Calculated properties

Crystal	Symmetry	Method	Unit cell volume [Å³]	Number of formula units Z
hexagonal Ba2PdSiC6	No. 187	r2SCAN meta-GGA	162.5	1